First-principles data

When Ba4Ga2O7 (barium gallium oxide) (P21/c) is calculated with r2SCAN meta-GGA (remark: without LO-TO splitting), the top optical phonon is 696 cm-1. We ran r2SCAN meta-GGA on cubic Rb2GeF6 (Fm-3m) (remark: without LO-TO splitting) and found that its top optical phonon is 603 cm-1. When ordered Mg0.5Cd0.5Al2O4 (F-43m) is calculated with DFT (PBEsol) (remark: without LO-TO splitting), the top optical phonon is 803 cm-1. We ran r2SCAN meta-GGA on AgAsS2 (R-3) (remark: without LO-TO splitting) and found that its top optical phonon is 386 cm-1.